Calculated properties

compound & symmetry & method & electron occupation of the 6s subshell per lead atom & occupied Pb 6s band centre relative to the VBM [eV] & electron occupation of the 6p subshell per lead atom & occupied Pb 6p band centre relative to the VBM [eV] & electron occupation of the 5d subshell per mercury atom & occupied Hg 5d band centre relative to the VBM [eV] \\
\hline
strontium lead mercury fluoride SrPbHg$_{2}$F$_{8}$ & I$\bar{4}$m2, #119 & DFT (r2SCAN) & 1.9 & -4.24 & 0.7 & -3.35 & 9.9 & -4.27 \\